Simulation summary

Within r2SCAN+SOC, n-type carriers in W2CuBiO8 [P-1] (remark: The undoped crystal's own electrons and holes change the coefficient by 10 μV/K or more up to 10¹⁹ per cm³ at 900 K, and the second set's often at heavier doping and lower temperature too. Those values hang on the gap, and on giving electrons and holes the same relaxation time. r2SCAN usually makes a gap too narrow. HSE06 gives these bands a gap of 1.81 eV) is found to have a S (300 K, doping 1e+18 cm⁻³) of -604 μV/K, a S (300 K, doping 1e+19 cm⁻³) of -407 μV/K, a S (300 K, doping 1e+20 cm⁻³) of -218 μV/K and a S (300 K, doping 1e+21 cm⁻³) of -66 μV/K.

Within r2SCAN+SOC, n-type carriers in Sr2OCN2 [R-3m] is found to have a S (300 K, doping 1e+18 cm⁻³) of -584 μV/K, a S (300 K, doping 1e+19 cm⁻³) of -387 μV/K, a S (300 K, doping 1e+20 cm⁻³) of -200 μV/K and a S (300 K, doping 1e+21 cm⁻³) of -67 μV/K.

Within HSE06+SOC, n-type carriers in ordered Ge0.4375Si0.5625 [Pm] is found to have a S (300 K, doping 1e+18 cm⁻³) of -465 μV/K, a S (300 K, doping 1e+19 cm⁻³) of -272 μV/K, a S (300 K, doping 1e+20 cm⁻³) of -110 μV/K and a S (300 K, doping 1e+21 cm⁻³) of -39 μV/K.

Within r2SCAN+SOC, n-type carriers in w-boron nitride [P6_3mc] is found to have a S (300 K, doping 1e+18 cm⁻³) of -441 μV/K, a S (300 K, doping 1e+19 cm⁻³) of -248 μV/K and a S (300 K, doping 1e+20 cm⁻³) of -88 μV/K.

Electrons in Zn4P6N12Te [I-43m] was studied in HSE06+SOC, where its S (300 K, doping 1e+18 cm⁻³) equals -576 μV/K, its S (300 K, doping 1e+19 cm⁻³) equals -379 μV/K, its S (300 K, doping 1e+20 cm⁻³) equals -194 μV/K and its S (300 K, doping 1e+21 cm⁻³) equals -57 μV/K.

Within r2SCAN+SOC, hole carriers in Al2K2O3F2 [C2/m] is found to have a S (300 K, doping 1e+18 cm⁻³) of 677 μV/K, a S (300 K, doping 1e+19 cm⁻³) of 478 μV/K, a S (300 K, doping 1e+20 cm⁻³) of 281 μV/K and a S (300 K, doping 1e+21 cm⁻³) of 92 μV/K.

Within HSE06+SOC, n-type carriers in SrSe2 [I4/mcm] is found to have a S (300 K, doping 1e+18 cm⁻³) of -564 μV/K, a S (300 K, doping 1e+19 cm⁻³) of -367 μV/K, a S (300 K, doping 1e+20 cm⁻³) of -184 μV/K and a S (300 K, doping 1e+21 cm⁻³) of -70 μV/K.

Hole carriers in Sr3BO3P [P6_3/mmc] was studied in r2SCAN+SOC, where its S (300 K, doping 1e+18 cm⁻³) equals 694 μV/K, its S (300 K, doping 1e+19 cm⁻³) equals 496 μV/K, its S (300 K, doping 1e+20 cm⁻³) equals 296 μV/K and its S (300 K, doping 1e+21 cm⁻³) equals 97 μV/K.

N-type carriers in huntite (CaMg3C4O12) was studied in HSE06+SOC, where its S (300 K, doping 1e+18 cm⁻³) equals -594 μV/K, its S (300 K, doping 1e+19 cm⁻³) equals -396 μV/K, its S (300 K, doping 1e+20 cm⁻³) equals -206 μV/K and its S (300 K, doping 1e+21 cm⁻³) equals -63 μV/K.

Within r2SCAN+SOC, hole carriers in ZnNa2Ge [Cmcm] (remark: The undoped crystal's own electrons and holes change the coefficient by 10 μV/K or more up to 10²⁰ per cm³ at 300 K, up to 10²⁰ at 600 K and up to 10²⁰ at 900 K, and the second set's often at heavier doping and lower temperature too. Those values, of which some even have their sign reversed, hang on the overlap, and on giving electrons and holes the same relaxation time. r2SCAN can close a real gap. HSE06 gives these bands no gap) is found to have a S (300 K, doping 1e+18 cm⁻³) of -35 μV/K, a S (300 K, doping 1e+19 cm⁻³) of -32 μV/K, a S (300 K, doping 1e+20 cm⁻³) of -1 μV/K and a S (300 K, doping 1e+21 cm⁻³) of 25 μV/K.

Within HSE06+SOC, hole carriers in PtGeS3 [C2/m] is found to have a S (300 K, doping 1e+18 cm⁻³) of 513 μV/K, a S (300 K, doping 1e+19 cm⁻³) of 316 μV/K, a S (300 K, doping 1e+20 cm⁻³) of 134 μV/K and a S (300 K, doping 1e+21 cm⁻³) of 32 μV/K.

N-type carriers in PtGeO4 [C2/m] was studied in HSE06+SOC, where its S (300 K, doping 1e+18 cm⁻³) equals -481 μV/K, its S (300 K, doping 1e+19 cm⁻³) equals -286 μV/K, its S (300 K, doping 1e+20 cm⁻³) equals -115 μV/K and its S (300 K, doping 1e+21 cm⁻³) equals -45 μV/K.

Within HSE06+SOC, hole carriers in Ag4SiO4 (silver orthosilicate) [P4_2/n] is found to have a S (300 K, doping 1e+18 cm⁻³) of 577 μV/K, a S (300 K, doping 1e+19 cm⁻³) of 380 μV/K, a S (300 K, doping 1e+20 cm⁻³) of 191 μV/K and a S (300 K, doping 1e+21 cm⁻³) of 59 μV/K.

Within r2SCAN+SOC, hole carriers in Zn2Ag2Ba3P4 [P-3m1] (remark: The undoped crystal's own electrons and holes change the coefficient by 10 μV/K or more up to 10²⁰ per cm³ at 300 K, up to 10²⁰ at 600 K and up to 10²⁰ at 900 K, and the second set's often at heavier doping and lower temperature too. Those values hang on the overlap, and on giving electrons and holes the same relaxation time. r2SCAN can close a real gap) is found to have a S (300 K, doping 1e+21 cm⁻³) of 23 μV/K.

Within HSE06+SOC, n-type carriers in InCa3P3 [Pnma] is found to have a S (300 K, doping 1e+18 cm⁻³) of -417 μV/K, a S (300 K, doping 1e+19 cm⁻³) of -226 μV/K and a S (300 K, doping 1e+20 cm⁻³) of -84 μV/K.

Within r2SCAN+SOC, hole carriers in K2WO4 (potassium tungstate) [C2/m] is found to have a S (300 K, doping 1e+18 cm⁻³) of 648 μV/K, a S (300 K, doping 1e+19 cm⁻³) of 450 μV/K, a S (300 K, doping 1e+20 cm⁻³) of 256 μV/K and a S (300 K, doping 1e+21 cm⁻³) of 89 μV/K.

N-type carriers in Ag2S (silver sulfide) [Cmcm] was studied in HSE06+SOC, where its S (300 K, doping 1e+18 cm⁻³) equals -403 μV/K, its S (300 K, doping 1e+19 cm⁻³) equals -213 μV/K, its S (300 K, doping 1e+20 cm⁻³) equals -73 μV/K and its S (300 K, doping 1e+21 cm⁻³) equals -38 μV/K.

Within r2SCAN+SOC, n-type carriers in InMg2PN4 [Pmn2_1] is found to have a S (300 K, doping 1e+18 cm⁻³) of -341 μV/K, a S (300 K, doping 1e+19 cm⁻³) of -158 μV/K and a S (300 K, doping 1e+20 cm⁻³) of -44 μV/K.

Hole carriers in TiMg6O8 [Fm-3m] was studied in r2SCAN+SOC, where its S (300 K, doping 1e+18 cm⁻³) equals 792 μV/K, its S (300 K, doping 1e+19 cm⁻³) equals 594 μV/K, its S (300 K, doping 1e+20 cm⁻³) equals 396 μV/K and its S (300 K, doping 1e+21 cm⁻³) equals 203 μV/K.

Holes in Ge3As2Se6 [R-3m] was studied in r2SCAN+SOC (remark: The undoped crystal's own electrons and holes change the coefficient by 10 μV/K or more up to 10¹⁹ per cm³ at 600 K and up to 10²⁰ at 900 K, and the second set's often at heavier doping and lower temperature too. Those values hang on the gap, and on giving electrons and holes the same relaxation time. r2SCAN usually makes a gap too narrow. HSE06 gives these bands a gap of 0.54 eV), where its S (300 K, doping 1e+18 cm⁻³) equals 471 μV/K, its S (300 K, doping 1e+19 cm⁻³) equals 275 μV/K, its S (300 K, doping 1e+20 cm⁻³) equals 89 μV/K and its S (300 K, doping 1e+21 cm⁻³) equals 54 μV/K.

N-type carriers in PtBa [P6_3/mmc] was studied in HSE06+SOC, where its S (300 K, doping 1e+18 cm⁻³) equals -16 μV/K, its S (300 K, doping 1e+19 cm⁻³) equals -17 μV/K, its S (300 K, doping 1e+20 cm⁻³) equals -19 μV/K and its S (300 K, doping 1e+21 cm⁻³) equals -25 μV/K.

N-type carriers in ZrInCuSe2S [Cmcm] was studied in r2SCAN+SOC (remark: The undoped crystal's own electrons and holes change the coefficient by 10 μV/K or more up to 10¹⁹ per cm³ at 600 K and up to 10¹⁹ at 900 K, and the second set's often at heavier doping and lower temperature too. Those values hang on the gap, and on giving electrons and holes the same relaxation time. r2SCAN usually makes a gap too narrow. HSE06 gives these bands a gap of 0.79 eV), where its S (300 K, doping 1e+18 cm⁻³) equals -514 μV/K, its S (300 K, doping 1e+19 cm⁻³) equals -328 μV/K, its S (300 K, doping 1e+20 cm⁻³) equals -185 μV/K and its S (300 K, doping 1e+21 cm⁻³) equals -42 μV/K.

Within hybrid DFT (HSE06), n-type carriers in SmAsO4 (samarium arsenate) [I4_1/a] is found to have a S (300 K, doping 1e+18 cm⁻³) of -404 μV/K, a S (300 K, doping 1e+19 cm⁻³) of -219 μV/K, a S (300 K, doping 1e+20 cm⁻³) of -130 μV/K and a S (300 K, doping 1e+21 cm⁻³) of -80 μV/K.

Within HSE06+SOC, hole carriers in PtBaF [R-3m] is found to have a S (300 K, doping 1e+18 cm⁻³) of 697 μV/K, a S (300 K, doping 1e+19 cm⁻³) of 499 μV/K, a S (300 K, doping 1e+20 cm⁻³) of 302 μV/K and a S (300 K, doping 1e+21 cm⁻³) of 119 μV/K.